Simulation summary

At the DFT-HSE06 level, PbVO3Cl (space group Pnma) shows a volume of 17.2 Å³/atom. According to DFT-r2SCAN, YVFe11 (space group Imm2) has a volume of 13.3 Å³/atom.